Simulation summary

r2SCAN+rVV10 predicts that PbInI3 in R-3, no. 148 has a calculated least direct gap with spin-orbit coupling of 1.33 eV.

DFT (LDA) gives W5Mn3 in I4/mmm, no. 139 (constrained to the Fe5Mn3 lattice) a calculated band gap of 0.00 eV.

r2SCAN+U predicts that Mn3FeCr8O16 in Cm, no. 8 has a site moments (Fe) of -3.33 μB.

DFT-r2SCAN predicts that Ba3Mo2O6N2 in R-3m has a shear modulus of 31.4 GPa, a Young's modulus of 82.7 GPa, a Poisson ratio of 0.32, a density of 5.45 g/cm³, a hydrostatic bulk modulus of 72.8 GPa and a universal anisotropy index of 0.38.

r2SCAN+U+rVV10 shifted to the HSE06 gap predicts that Cs2WBr6 in Fm-3m has a refractive index at long wavelengths of 2.05, an electronic permittivity of 4.21, a refractive index at 589 nm of 2.33, an onset of direct absorption at 1 per μm of 1.45 eV and a calculated onset above band gap of 0.19 eV.

DFT-r2SCAN predicts that the (010) surface of SmMoO4F in P21/c (ending in O over O, from the bulk band edges) (remark: 4f levels left out) has a surface ionization energy of 9.11 eV.

r2SCAN with HSE06 band edges gives F on As's site in zinc-blende GaAs in F-43m a zero phonon line (electron capture at charge +2) of 0.78 eV, a relaxation energy (electron capture at charge +2) of 0.32 eV, a mean phonon energy (electron capture at charge +2) of 16 meV, a lower bound on the Huang Rhys factor (electron capture at charge +2) of 19.8, a classical barrier to nonradiative capture (electron capture at charge +2) of 0.17 eV and an emission peak if radiative (electron capture at charge +2) of 0.46 eV.

DFT-r2SCAN predicts that K3ScSb2O6 in P-3m1 (at 300 K) has a frequency below which heat is carried in 100 nm grains (50%) of 71 cm-1 and a frequency below which heat is carried in 100 nm grains (90%) of 217 cm-1.

DFT-HSE06 gives Fe2PtAu in P4/mmm, no. 123 a net magnetic moment of 1.70 μB per atom.

DFT-r2SCAN predicts that CaCuAuP in P4/nmm has a reflectance (450 nm) of 35 %, a reflectance (550 nm) of 42 %, a reflectance (633 nm) of 42 % and a reflectance (650 nm) of 44 %.

DFT-HSE06 predicts that In3GaBi4 in I-42m, no. 121 has a density of states within about 0.2 eV of the Fermi level of 0.026 states/eV per atom.

DFT-r2SCAN gives LiCu2Ni in P4/mmm, no. 123 a volume of 11.1 Å³ per atom.

r2SCAN+D3(BJ)-ATM gives zinc-blende beryllium sulphide in F-43m, no. 216 (+1% isotropic strain within the (110) plane) an energy relative to the unstrained cell of 2.030 meV/atom and a mean in-plane stress, positive in tension of 2.251 GPa.

r2SCAN+SOC predicts that CaGa2Br6 in R3 has a valence spin splitting of 15 meV, a valence spin splitting coefficient α of 0.09 eV Å and a conduction spin splitting of 0.00 meV.

r2SCAN+U gives SrCoO2F in P21, no. 4 a calculated least direct gap of 3.04 eV.

DFT-r2SCAN gives Ti6MnRu5 in Immm, no. 71 a nearest neighbours (Ti–Mn) of 2.60 Å and a nearest neighbours (Ti–Ru) of 2.62 Å.

r2SCAN+rVV10 shifted to the HSE06 gap gives C12H18N2S4 in P21/c, no. 14 a refractive index at long wavelengths of 1.82, an electronic permittivity of 3.32, a refractive index at 589 nm of 1.86, a birefringence at long wavelengths of 0.273, a birefringence at 589 nm of 0.305 and a Abbe number of 29.

DFT-r2SCAN gives Ti6IrCu in C2/m, no. 12 a net magnetic moment of 0.38 μB per atom.

DFT-r2SCAN gives MgRuIrSn in F-43m, no. 216 a shear modulus of 105 GPa, a Young's modulus of 266 GPa, a Poisson ratio of 0.26, a density of 11.7 g/cm³, a hydrostatic bulk modulus of 188 GPa and a universal anisotropy index of 0.07.

DFT-r2SCAN gives AlCmO3 in R-3c, no. 167 a highest phonon frequency of 763 cm-1, a mean phonon frequency of 374 cm-1, a Debye temperature of the mean phonon frequency of 717 K, a widest phonon gap of 0 cm-1, a zero point energy of 69.5 meV/atom and an isochoric specific heat at 298 K of 0.288 J/(g K).

r2SCAN+rVV10 predicts that K2LaP2S7 in P21/c, no. 14 has a mean electron effective mass of 1.40 electron masses.

DFT-r2SCAN gives AgPb2IrO6 in R3, no. 146 an electrons per atom (filled shells, Ir 5d) of 6.3, a band centre from the Fermi level (filled shells, Ir 5d) of -4.56 eV, an electrons per atom (filled shells, O 2p) of 4.9 and a band centre from the Fermi level (filled shells, O 2p) of -3.87 eV.

r2SCAN+U gives Fe2Ti2O7 in C2/m, no. 12 a gap slope with pressure of 7.8 meV/GPa, a calculated gap slope with log volume of -1.18 eV, a calculated least direct gap slope with log volume of -1.29 eV, a log moment slope with log volume of 0.06 and a hydrostatic bulk modulus of 151 GPa.

DFT-r2SCAN predicts that Ba2HfSnO6 in Fm-3m, no. 225 has a static dielectric constant of 22.5.

r2SCAN and r2SCAN+rVV10 gives Rb2Se3 in Cmc21 (remark: signs depend on the cell's orientation) an ions' part of the Pockels coefficient (r33) of 3.73 pm/V, an ions' part of the Pockels coefficient (r51) of 3.49 pm/V, an ions' part of the Pockels coefficient (r13) of 3.76 pm/V, an ions' part of the Pockels coefficient (r42) of 1.07 pm/V and an ions' part of the Pockels coefficient (r23) of 0.29 pm/V.

DFT-r2SCAN gives Cu2VO3(PO4) in Cm, no. 8 a shear modulus of 34.8 GPa, a Young's modulus of 89.3 GPa, a Poisson ratio of 0.28, a density of 4.04 g/cm³, a hydrostatic bulk modulus of 48.8 GPa and a universal anisotropy index of 5.3.

vdW-DF2 predicts that TiAg5 in P4/mmm, no. 123 has a density of states within about 0.2 eV of the Fermi level of 0.782 states/eV per atom.

DFT-r2SCAN gives AgTeO4 in P21/c a rms displacement at 298 K (Ag, a) of 0.085 Å, a rms displacement at 298 K (Ag, b) of 0.077 Å, a rms displacement at 298 K (Ag, c) of 0.072 Å, a rms displacement at 298 K (Te, a) of 0.062 Å, a rms displacement at 298 K (Te, b) of 0.053 Å and a rms displacement at 298 K (Te, c) of 0.051 Å.

r2SCAN+rVV10 gives Bi2NbO5 in Immm a volume of 13.9 Å³ per atom.

DFT-r2SCAN predicts that SrP7 in P21/c has an elastic constant (C44) of 24.8 GPa, an elastic constant (C55) of 31.8 GPa, an elastic constant (C66) of 31.9 GPa, an elastic constant (C15) of 6.4 GPa, an elastic constant (C25) of 6.2 GPa and an elastic constant (C35) of 5.3 GPa.

DFT-HSE06 predicts that HgGeSb2 in R-3m, no. 166 has a lowest optical phonon at the zone centre (negative if imaginary) of 68.35 cm⁻¹.

DFT-r2SCAN gives ZnAlInS2Te2 in C2, no. 5 (remark: doubtful) a mean electron effective mass of 0.26 electron masses.